ScZr3 (P4/mmm) by r2SCAN+SOC => mean atomic volume 23.7 Å³/atom
SnCu3O4 (Fmm2) by MACE-MPA-0 (machine-learned potential) => mean atomic volume 12.9 Å³/atom